At the DFT-r2SCAN level, Sc₆GeS₃ in P2₁/m, No. 11 (remark: metallic, and in good metals electrons carry most of the heat) shows a Pugh ratio (K/G) of 1.87, a longitudinal acoustic velocity of 6.29 km s⁻¹, a vt of 3.52 km s⁻¹, an average speed of sound of 3.92 km s⁻¹, a characteristic Debye temperature Θ of 431 K and a lower limit of lattice thermal conductivity of 1.0 W/(m K).
At the DFT-r2SCAN level, YFe₂Ga₂B in P4/mmm, No. 123 shows an Y 4d orbital occupancy per atom of 2.1, a DOS-weighted average of E − EF over occupied Y 4d states of -2.71 eV, a Fe 3d orbital occupancy per atom of 6.8, a DOS-weighted average of E − EF over occupied Fe 3d states of -2.64 eV, a Ga 4s orbital occupancy per atom of 1.1 and a DOS-weighted average of E − EF over occupied Ga 4s states of -7.14 eV.
According to DFT-r2SCAN, La₂BiV₂O₈(PO₄) in C2/c, No. 15 has a theoretical density of 5.81 g/cm^3, an E_compound − E_competing phases of 35 meV atom⁻¹ and a cohesive energy per atom of 6.03 eV/atom.
At the r²SCAN+rVV10 level, cubic LiBr(100)/trigonal CaZn₂P₂(10-11) shows a W_sep of 0.523 J m-2, a shortest film–substrate distance of 2.61 Å and an interface dipole potential of 0.0348 eV.
At the DFT-r2SCAN level, La₄Au₃Ge in Pmm2, No. 25 shows a lattice parameter along the a axis of 4.188 Å, a lattice parameter b of 4.656 Å, a c-axis lattice parameter of 11.42 Å, a theoretical density of 9.091 g/cm^3 and an average distance from each atom to its closest neighbor of 3.105 Å.
At the DFT-r2SCAN level, Pt3Sb in Cmmm shows a DOS at EF of 0.60 per eV per atom.
At the r²SCAN+rVV10 level, UH2I2Cl2 in C2/m shows a mean Bader charge on uranium atoms of 2.15 e, a mean Bader charge on hydrogen atoms of 0.00 e, a mean Bader charge on iodine atoms of -0.51 e and a mean Bader charge on chlorine atoms of -0.56 e.
At the r²SCAN+rVV10 level, hcp xenon shows a C11 of 8.4 GPa, a C12 of 2.5 GPa, a C13 of 1.7 GPa, a C33 of 9.2 GPa and a C44 of 2.3 GPa.
According to r²SCAN+rVV10 with HSE06 band edges, a trigonal Ag₂F(10-10)/zircon-type HfSiO₄(110) stack, lattice match 2 (remark: this method failed a lab check: a barrier's change between two metals on one substrate) has a Schottky barrier to the conduction band of 3.96 eV and a Schottky barrier to the valence band of 3.33 eV.
According to DFT-r2SCAN, CaGdPd₄In₂ in P-6m2, No. 187 has a ρλ along the worst axis of 22.3 ×10⁻¹⁶ Ω m².
At the DFT-r2SCAN level, ordered CdTe₀.₇₅Se₀.₂₅ in Pmm2, No. 25 shows a one-dimensional √⟨u²⟩ for Se at 0 K of 4.7 pm, a one-dimensional √⟨u²⟩ for Se at 300 K of 13.5 pm, a one-dimensional √⟨u²⟩ for Cd at 0 K of 4.9 pm, a one-dimensional √⟨u²⟩ for Cd at 300 K of 16.0 pm, a one-dimensional √⟨u²⟩ for Te at 0 K of 4.3 pm and a one-dimensional √⟨u²⟩ for Te at 300 K of 13.9 pm.
At the DFT-HSE06 level, a Nb atom occupying an Y site in amorphous Y₄₀O₆₀ (mean of the individual site values) (remark: this method missed its lab check; a learned potential made the glass) shows an E_vert(-1→0) referenced to the valence band maximum of 3.35 eV and an E_CBM − ε_vert(-1→0) of 1.85 eV.
According to DFT-r2SCAN, NbP2S8 in P-4n2 has a bulk modulus B of 15 GPa.
According to DFT-r2SCAN, Ru₂NbIn in P4/mmm, No. 123 has a C11 of 322 GPa, a C12 of 198 GPa, a C13 of 138 GPa, a C33 of 317 GPa, a C44 of 94.2 GPa and a C66 of 112 GPa.
At the DFT-PBEsol level, FePtCoNi₅ in P4/mmm, No. 123 shows a volume of 11 Å^3/atom.
At the DFT-HSE06 level, ZrTiPd in P4/nmm, No. 129 (biaxial ε∥ = -1.6%, (001) plane) (remark: without LO-TO splitting) shows a top zone-centre optical mode of 303 cm⁻¹.
According to DFT-r2SCAN, Ca₂WN₃ in P-1, No. 2 has an rms vibrational amplitude of N in the a direction at 298 K of 0.110 Å, an RMS atomic displacement (N, b axis, 298 K) of 0.096 Å and a square root of the c-axis mean-square displacement (MSD) of N at 298 K of 0.105 Å.
According to r²SCAN with HSE06 band edges, YGa on β-Ga2O3(010) (remark: this method failed its lab check) has a Schottky barrier to the conduction band of 0.07 eV and a Schottky barrier to the valence band of 4.12 eV.
At the r²SCAN+rVV10 level, YTe₂ in C2/m, No. 12 shows an ωp of 0.93 eV, a √⟨v_F²⟩ of 3.07 ×10⁵ m/s, a ρ·λ of 188 ×10⁻¹⁶ Ω m², a lowest free-carrier plasma energy of 0.48 eV, a largest principal plasma frequency of 1.13 eV and a resistivity–mean free path product along the best axis of 137 ×10⁻¹⁶ Ω m².
According to DFT-r2SCAN, La₂Ni₄ZnGa₃ in P-4m2, No. 115 (+1.2% uniaxial strain parallel to [110]) has a density of electronic states g(E) within roughly 0.2 eV on either side of the Fermi level of 0.769 states/eV per atom and a uniaxial stress (tension positive) of -0.074 GPa.
At the r²SCAN + spin-orbit coupling level, BaLaAgTe2S in Cmcm shows an intrinsic a-axis conductivity per unit relaxation time (σa/τ) at T = 600 K of 6.2e-05 ×10¹⁸ per Ω m s, an intrinsic a-axis conductivity per unit relaxation time (σa/τ) at T = 900 K of 0.0056 ×10¹⁸ per Ω m s, an intrinsic σ/τ along b at 600 K of 4e-05 ×10¹⁸ per Ω m s, an intrinsic σ/τ along b at 900 K of 0.0036 ×10¹⁸ per Ω m s, a c-axis electrical conductivity per relaxation time σ/τ of the undoped material at 600 K of 1.6e-05 ×10¹⁸ per Ω m s and a c-axis electrical conductivity per relaxation time σ/τ of the undoped material at 900 K of 0.0016 ×10¹⁸ per Ω m s.
According to DFT-HSE06, Cs₂CaCrBr₆ in C2/m, No. 12 has a magnitude of the largest Cr magnetic moment within atomic spheres of 3.58 μ_B.
At the DFT-r2SCAN level, Fe₄RhPt in F-43m, No. 216 shows an interband part of Im ε(ω) at a photon energy of 0.5 eV of 54, an interband part of Im ε(ω) at a photon energy of 0.75 eV of 28, an interband part of Im ε(ω) at a photon energy of 1 eV of 30, an interband part of Im ε(ω) at a photon energy of 1.25 eV of 27, an interband part of Im ε(ω) at a photon energy of 1.5 eV of 28 and an interband part of Im ε(ω) at a photon energy of 2 eV of 26.
At the DFT-r2SCAN level, a (1 1 0)-oriented half-Heusler ThPtSn surface (outermost layer ThPtSn, subsurface ThPtSn) shows a specific surface energy of 1.4 J m-2.